* Y5Ge4 (Cmce), (010) facet: the study of adsorption in HSE06+D4 (starting from r2SCAN's structures) ΔE_ads of O (HSE06-D4) -3.768 eV